- HfGeN2O (I4mm): hybrid DFT (HSE06) conventional cell volume (Z = 2) 150.5 Å³
- monoclinic GaBr2I (C2/m, No. 12): rVV10 unit cell volume 269.8 Å³, number of formula units Z 2, volume per atom 33.72 Å³
- rhombohedral NaSbO3 (R-3c, No. 167): DFT (r2SCAN) cell volume (hexagonal axes) 342.9 Å³, number of atoms in the cell 30
- hexagonal B6N5As (P-62m, No. 189): rev-vdW-DF2 unit cell volume (12 atoms) 123.4 Å³, volume per atom 10.29 Å³
- tetragonal Sr4CuO5 (I4/m, No. 87): DFT (r2SCAN) unit cell volume 313.3 Å³, number of atoms in the cell 20
- orthorhombic ordered CdSe0.5Te0.5 (Pmc21, No. 26): MACE-MPA-0+D3(BJ) (machine-learned potential) unit-cell volume (8 atoms) 254.6 Å³
- cubic MgPd2Cu (Fm-3m, No. 225): MACE-MPA-0 (machine-learned potential) unit-cell volume 235.6 Å³, number of formula units Z 4, volume per atom 14.73 Å³
- monoclinic BiSbSTe2 (Cm, No. 8): r²SCAN+D3(BJ) unit cell volume (20 atoms) 617.2 Å³